DFT results

compound, symmetry, functional, result
RbCaMn2Cl8, "P-3, no. 147", r²SCAN+U+rVV10, nearest neighbours (Mn–Cl) 2.25 Å; nearest neighbours (Ca–Cl) 2.71 Å; nearest neighbours (Rb–Cl) 3.59 Å
CaY3Zn4, "P4/mmm, no. 123", r2SCAN, nearest neighbours (Y–Zn) 3.07 Å; nearest neighbours (Ca–Zn) 3.13 Å
InGa2N3, Cc, r2SCAN, nearest neighbours (Ga–N) 1.94 Å; nearest neighbours (In–N) 2.13 Å
Rb2Ag2PuS4, "C2/m, no. 12", r²SCAN+rVV10, nearest neighbours (Ag–S) 2.51 Å; nearest neighbours (Pu–S) 2.72 Å; nearest neighbours (Rb–S) 3.34 Å
Mn5Rh6Ga, "Immm, no. 71", r2SCAN, nearest neighbours (Rh–Ga) 2.59 Å; nearest neighbours (Mn–Rh) 2.61 Å
CoTiWO6, P-31c, r²SCAN+U, nearest neighbours (W–O) 1.92 Å; nearest neighbours (Ti–O) 1.96 Å; nearest neighbours (Co–O) 2.14 Å
CrPt8Ga2, "C2/m, no. 12", r2SCAN, nearest neighbours (Pt–Ga) 2.52 Å; nearest neighbours (Cr–Pt) 2.65 Å
SrNiRhCu, R3m, r2SCAN, nearest neighbours (Ni–Rh) 2.42 Å; nearest neighbours (Ni–Cu) 2.46 Å; nearest neighbours (Sr–Cu) 2.93 Å
NiPdTeO6, "P4_2nm, no. 102", r²SCAN+U, nearest neighbours (Te–O) 1.94 Å; nearest neighbours (Pd–O) 1.99 Å; nearest neighbours (Ni–O) 2.00 Å
PbBiO2I (lead bismuth oxyiodide), "I4mm, no. 107", r2SCAN, nearest neighbours (Bi–O) 2.28 Å; nearest neighbours (Pb–O) 2.41 Å; nearest neighbours (Bi–I) 3.60 Å
Sc2CoRh5B2, "P4/mbm, no. 127", r2SCAN, nearest neighbours (Rh–B) 2.17 Å; nearest neighbours (Co–Rh) 2.60 Å; nearest neighbours (Sc–B) 2.60 Å
Cs2Pd3Te4, Fmmm, r²SCAN+rVV10, nearest neighbours (Pd–Te) 2.63 Å; nearest neighbours (Cs–Te) 3.95 Å